Simulation summary

formula; space group; method; unit cell volume [Å³]; number of formula units Z; volume per atom [Å³]
Ba2OP2Sr2; I4/mmm, No. 139; r2SCAN meta-GGA; 399.3; 2; 28.52